First-principles data

With r²SCAN+D3(BJ), we obtain for C₂H₈N₄O₃ (space group P2₁/c) a shortest distance from H to its first shell of neighbours of 0.979 Å and a longest distance from H to its first shell of neighbours of 1.031 Å.